r2SCAN meta-GGA predicts that a (010) slab of RbOH (space group Cmc21) (outermost layer H, subsurface O) has an outward relaxation of surface H atoms relative to the slab center of 0.12 angstrom.